PBEsol+U gives rhombohedral O4SrU in R-3m a lowest q = 0 optical phonon frequency ν_opt (minus sign if imaginary) of 128.6 cm-1, a ⟨ε∞⟩ of 5.420, a zero-frequency electronic refractive index (directional average) of 2.328 and a Δn (ne − no) of -0.211.
DFT-r2SCAN gives NaAgCl2 in R-3m an electron effective mass for density of states calculations of 0.37 mₑ, an effective conduction band density of states (300 K) of 5.7e+18 per cm³, a CB1–CB2 separation of 2.61 eV, an effective mass of a hole (m*h) of 2.6 mₑ, a m*_DOS,h of 9.3 mₑ and an effective density of states in the valence band at room temperature of 7.1e+20 per cm³.
r2SCAN+rVV10 with HSE06 band edges predicts that a Mo(Te) center in hexagonal MoTe2 in P-6m2 (on the 2g position, fractional coordinates 0, 0, 0.24) (remark: further charges may be stable) has a transition level (0/2+) above Ev of 0.38 eV, a transition level (0/2+) below Ec of 0.90 eV, an acceptor level (−/0) above Ev of 0.79 eV and an acceptor level (−/0) below Ec of 0.48 eV.
DFT-HSE06 predicts that trigonal FeO6RhSr in P312 has a calculated band gap of 1.6 eV.
r2SCAN+rVV10 gives tetragonal BMn2 a ΔHf of -0.3 eV/atom. In the lab, BMn2 (I4/mcm) shows a formation enthalpy of -91.6 kJ/mol (tetragonal, 298 K).
r2SCAN+rVV10 predicts that tetragonal GeRb2Se4Zn in I-42m has a mean force-constant self-term for Rb of 41 N/m, a mean force-constant self-term for Zn of 85 N/m, a mean force-constant self-term for Ge of 212 N/m and a mean force-constant self-term for Se of 105 N/m.
DFT-r2SCAN gives Li substituting for Ga (14-fold site) in ScCoGa3 in Pm-3m (1 in 18) a substitutional energy of -0.3 eV.
r2SCAN+D3(BJ)-ATM predicts that monoclinic Cu2Te4VY in P2/m has a volume of 26 Å³/atom.
r2SCAN+U gives triclinic O24P6V5W in P1 a spin splitting between the valence band edges of 0.43 eV and a CBM offset between the two spin channels of 0.17 eV.
DFT-r2SCAN gives tetragonal AgGa3Sr in I4mm a σ_abs/V for a small spherical nanoparticle in water at λ = 400–700 nm of 17 μm²/μm³ and a σ_abs/V for a small spherical nanoparticle in water at λ = 700–1350 nm of 5.4 μm²/μm³.
r2SCAN+rVV10 gives Fr2Zn2S3 in C2/m an energy above hull (E_hull) of 53 meV per atom, a density of 5.76 g/cm³ and a formation enthalpy with spin-orbit coupling of -1.130 eV/atom.
r2SCAN+rVV10 predicts that tetragonal BeBr4Cd in P-42c has an energy above hull (E_hull) of 40 meV per atom, a cohesive energy of the solid of 2.91 eV/atom and a density of 4.16 g/cm³.
DFT-r2SCAN predicts that Co2Ga2Ge in P-3m1 has a ΔHf of -0.1 eV/atom.
SevenNet-0 (machine-learned potential) predicts that FeSi-type AlPt (shear strain of +1.5% between the [110] and [001] directions) has a lowest q = 0 optical phonon frequency ν_opt (minus sign if imaginary) of 65.31 cm-1.
DFT-r2SCAN predicts that monoclinic Ag5Au2Zn4 in C2/m has an average partial charge on silver by Bader partitioning of -0.09 e, an average partial charge on gold by Bader partitioning of -0.57 e and an average partial charge on zinc by Bader partitioning of 0.39 e.
DFT-PBEsol gives a W(Ta) center in cubic Co2Ta in Fd-3m (substitution level 1/8) a density of electronic states g(E) within roughly 0.4 eV on either side of the Fermi level of 1.425 states/eV per atom, a spin polarization near the Fermi level of -9.81 % and a largest atomic spin magnetic moment of 0.318 Bohr magnetons.